* CdCa3 (space group Fm-3m, #225): DFT (PBE) unit cell volume (Z = 4) 532.4 Å³, volume per atom 33.28 Å³
* ordered Cd0.5Zn0.5GeSb2 (space group I-4, #82): DFT (PBEsol) volume of the conventional unit cell 472.1 Å³, number of atoms in the cell 16, volume per atom 29.51 Å³
* Ga2In5As2Sb5 (space group R3m, #160): DFT (PBEsol) unit cell volume (hexagonal axes) 1305 Å³, number of atoms in the cell 42, volume per atom 31.07 Å³
* Mo2NbO8 (space group P-3m1, #164): r2SCAN+rVV10 unit-cell volume (11 atoms) 167.5 Å³
* In4Ga4As3P5 (space group Amm2): PET-OMAD-S+D3(BJ) (machine-learned potential) unit cell volume 733.9 Å³, number of formula units Z 2
* MgAs2O6 (space group P-31m, #162): r2SCAN+rVV10 volume of the conventional unit cell (9 atoms) 88.74 Å³
* LiSrSbTe3 (space group P2_1/m, #11): DFT (PBEsol) conventional cell volume 369.4 Å³, number of formula units Z 2
* palladium silicide (Pd2Si) (space group I4/mmm, #139): DFT (PBEsol) volume of the conventional unit cell 82.70 Å³, number of atoms in the cell 6
* Li2YReO6 (space group R3): DFT (r2SCAN) unit-cell volume (hexagonal axes, 30 atoms) 335.4 Å³
* Au7Pd5Ba (space group Imm2, #44): DFT (r2SCAN) cell volume V 480.7 Å³, number of atoms in the cell 26, volume per atom 18.49 Å³
* CuBe4 (space group I4/m): DFT (r2SCAN) conventional cell volume (10 atoms) 85.40 Å³, volume per atom 8.540 Å³
* ordered SnS0.5Se0.25Te0.25 (space group Pmmm, #47): DFT (PBE) unit-cell volume (8 atoms) 222.2 Å³, volume per atom 27.77 Å³
* half-Heusler MgNaP: HSEsol conventional cell volume (Z = 4) 248.6 Å³, volume per atom 20.72 Å³
* SrMnAs2 (space group Pnma): DFT (r2SCAN) unit cell volume (16 atoms) 374.7 Å³
* AuZnB4C16N16 (space group C2/m, #12): r2SCAN+rVV10 volume of the conventional unit cell (76 atoms) 1167 Å³
* CrMoV2 (space group Fm-3m, #225): DFT (r2SCAN) conventional cell volume (16 atoms) 211.9 Å³, volume per atom 13.24 Å³
* VHfC (space group Pmn2_1, #31): optB86b-vdW volume of the unit cell 80.12 Å³, number of formula units Z 2
* Mg2Cd4ZnS7 (space group R3m): DFT (PBEsol) conventional cell volume (hexagonal axes) 977.2 Å³, number of atoms in the cell 42
* ordered Ca0.5Sr0.5O2 (space group I422, #97): DFT (r2SCAN) unit cell volume 151.1 Å³, number of atoms in the cell 12
* tin sesquiselenide (Sn2Se3) (space group C2/m, #12): r2SCAN+rVV10 conventional cell volume (10 atoms) 260.1 Å³
* K2ZrO3 (space group Cmmm): DFT (r2SCAN) cell volume V 191.8 Å³, number of formula units Z 2
* monoclinic indium germanate: DFT (r2SCAN) volume of the conventional unit cell 285.3 Å³, number of atoms in the cell 22
* MgLa2 (space group I4/mmm, #139): DFT (r2SCAN) volume of the conventional unit cell 203.6 Å³, number of formula units Z 2
* Bi2GaScS6 (space group Pm, #6): PBE0 conventional cell volume (Z = 1) 252.5 Å³, volume per atom 25.25 Å³